When Zn3Ga2 in P-3m1 is calculated with PET-OMat-S (machine-learned potential) (remark: without LO-TO splitting), the highest Γ-point phonon frequency is 159 1/cm.
When Zn2SnSiAs4 in I-42m (+1.6% biaxial strain parallel to (001), zero out-of-plane strain) is calculated with PET-OMAD-S (machine-learned potential) (remark: without LO-TO splitting), the highest Γ-point phonon frequency is 378 1/cm.